Calculated properties

Q: What does r2SCAN+rVV10 give for melt-quenched amorphous As16S84 (at.%) (remark: a learned potential made the glass)?
A: The c_v (harmonic, 100 K) is 0.341 J/g·K, the c_v (harmonic, 150 K) is 0.437 J/g·K, the c_v (harmonic, 200 K) is 0.500 J/g·K, the c_v (harmonic, 250 K) is 0.540 J/g·K, the c_v (harmonic, 300 K) is 0.566 J/g·K and the c_v (harmonic, 400 K) is 0.595 J/g·K.

Q: What does r2SCAN meta-GGA give for tetragonal Hf3Ni4As4 [I-42m]?
A: The bulk modulus B_0 is 135 GPa.

Task: estimate the HSE06 with spin–orbit coupling result for electrons in Cs2Al2O(AsO4)2 [P-1].
Answer: Seebeck coefficient (1e+18 cm⁻³ doping, 900 K) -539 μV/K, Seebeck coefficient (1e+19 cm⁻³ doping, 900 K) -342 μV/K and Seebeck coefficient (1e+20 cm⁻³ doping, 900 K) -159 μV/K

Task: estimate the r2SCAN with HSE06 band edges result for a Sr-on-Lu antisite in orthorhombic SrLuCuS3 [Cmcm].
Answer: (0/-) charge transition level above the VBM 0.05 eV and (0/-) charge transition level below the CBM 2.22 eV

Task: estimate the r2SCAN+rVV10 result for rhombohedral La2SiTe [R-3m].
Answer: absorptance averaged over the solar spectrum in the opaque limit 63 %, luminous transmittance of a 10 nm thick film 45 %, width of the hyperbolic region 0.00 eV and mean imaginary dielectric constant ε₂ due to interband transitions at wavelengths of 800 to 2500 nm 13

Task: estimate the r2SCAN+rVV10 result for Ba2In2SnBi4 [C2/m].
Answer: unscreened plasma frequency 3.49 eV, root-mean-square Fermi velocity 6.26 ×10⁵ m/s, product of electrical resistivity ρ and carrier mean free path λ 27.7 ×10⁻¹⁶ Ω m², lowest Drude plasma frequency 1.90 eV, ω_p,max 4.56 eV and ρ_0λ along the best axis 16.5 ×10⁻¹⁶ Ω m²

Q: What does SOGGA give for CuLa2N2 [I4/mmm]?
A: The density of states within about 0.2 eV of the Fermi energy is 0.318 states/eV per atom.

Q: What does r2SCAN meta-GGA give for rhombohedral CsLi6IrO6 [R-3m]?
A: The computed energy band gap is 0.37 eV.